Crystal & Symmetry & System & Method & Remark & Result \\
\hline
CaZnO2 & Pmmn & - & r2SCAN & - & calculated smallest direct gap 3.461 eV \\
BaSr2O3 & Immm & - & PBEsol & - & formation energy -2.56 eV/atom \\
Tl2PaBr4Cl2 & C2/m & - & HSE06 & - & calculated band gap 2.76 eV \\
Ca2ZnGa3 & Fmmm & - & r2SCAN & - & interband ε2 (3 eV) 8.6; interband ε2 (5 eV) 5.1 \\
TiVO4 & Pmma & (101) slab & r2SCAN+rVV10 & - & surface energy 0.75 J/m2 \\
Ba2CuF6 & Cmce & - & r2SCAN+U & - & nearest neighbours (Cu–F) 1.88 Å; nearest neighbours (Ba–F) 2.60 Å \\
amorphous (Al2O3)0.76(Y2O3)0.24 & - & - & r2SCAN+rVV10 & a learned potential made the glass & density 3.789 g/cm³; Young's modulus 137.946 GPa; mean coordination of the cations 5.033; mean bond length 1.966 Å; formation energy -3.384 eV/atom \\
Sn2AsSe & R-3m & - & r2SCAN+rVV10 & - & field gradient Vzz (Sn) 1.55 ×10²¹ V/m²; field gradient's asymmetry (Sn) 0.00; field gradient Vzz (As) 1.00 ×10²¹ V/m²; field gradient's asymmetry (As) 0.00; quadrupole coupling size (As) 7.54 MHz; highest NQR line (As) 3.77 MHz \\
SrCu3Mn4O12 & Im-3 & temp. 300 K & r2SCAN+U & - & frequency below which heat is carried in 100 nm grains (50%) 120 cm-1; frequency below which heat is carried in 100 nm grains (90%) 290 cm-1 \\
Ca2PdF6 & Cmce & - & r2SCAN with spin–orbit coupling & The undoped crystal's own electrons and holes change the coefficient by 10 μV/K or more up to 10¹⁸ per cm³ at 900 K, and the second set's often at heavier doping and lower temperature too. Those values hang on the gap, and on giving electrons and holes the same relaxation time. r2SCAN usually makes a gap too narrow. HSE06 gives these bands a gap of 3.76 eV; The holes are so heavy that they may hop rather than move in bands, which the calculation assumes & undoped conductivity over relaxation time (b, 900 K) 1.7e-05 ×10¹⁸ per Ω m s; undoped conductivity over relaxation time (c, 900 K) 2.4e-05 ×10¹⁸ per Ω m s \\
CsHg2Br5 & P21/m & - & r2SCAN+rVV10 & - & bulk over shear modulus 2.59; longitudinal sound speed 2.06 km/s; transverse sound speed 1.04 km/s; mean sound speed 1.17 km/s; Debye temperature 108 K; minimum lattice thermal conductivity 0.22 W/(m K) \\
Pt3S4 & Cmmm & - & r2SCAN+rVV10 & - & volume 19.1 Å³/atom \\
Mn2B & I4/mcm & -1.5% uniaxial deformation along [100] & LDA & - & density of states within about 0.2 eV of the Fermi level 0.831 states/eV per atom \\
Co4PtPd4 & I4/mmm & - & PBEsol+DMFT & - & largest lasting moment of a d shell in the paramagnet 1.480 μB; largest instantaneous moment of a d shell 1.853 μB; mass enhancement of the quasiparticles 3.627 \\
LaInPO & R-3m & (01-12) surface, ending in In over P & r2SCAN & - & filled surface states above valence top 0.20 eV; empty surface states below conduction bottom 0.45 eV; tensile surface stress averaged over directions 1.3 N/m \\
Sr2NiIr2 & P4/mbm & - & r2SCAN & - & volume 20.9 Å³/atom \\
AgZnPS4 & Pna21 & Sr_Ag, optimal growth conditions for forming the defect & r2SCAN with HSE06 band edges & - & formation energy with Fermi level in mid gap 2.09 eV \\
BaAg2SnSe4 & I222 & electron transport & HSE06 with spin–orbit coupling & - & highest power factor over relaxation time (300 K) 7.7 ×10¹⁰ W/(m K² s); highest power factor over relaxation time (600 K) 14 ×10¹⁰ W/(m K² s); highest power factor over relaxation time (900 K) 19 ×10¹⁰ W/(m K² s) \\
Sc3Co2Ge3 & Cmcm & (001) slab, Sc termination above Co and, on the other side, ScGe termination above Sc & r2SCAN & - & mean surface energy 1.49 J/m²; mean tensile surface stress averaged over directions 1.4 N/m \\
Na2Hf(BO3)2 & R-3 & - & r2SCAN & - & calculated least direct gap with spin-orbit coupling 5.66 eV \\
Ti3AlH3 & Pm-3n & - & r2SCAN & - & volume 10.6 Å³/atom \\
NaHf3S6 & C2/m & - & G0W0 from r2SCAN & - & narrowing of the bands at the Fermi level by G0W0 from r2SCAN -3 %; occupied bandwidth by G0W0 from r2SCAN 0.44 eV; quasiparticle weight Z at the Fermi level by G0W0 from r2SCAN 0.608 \\
Al(SO4)(OH) & C2/c & - & r2SCAN & - & static dielectric constant 6.7 \\
orthorhombic Bi2SiO5 & Cmc21 & - & r2SCAN & - & shear modulus 51 GPa; Young's modulus 125 GPa \\